Calculated properties

Compound; Space group; Theory; Computed electronic band gap Eg with SOC included [eV]
hexagonal LaAuSn; No. 186; HSE06 hybrid DFT; 0.00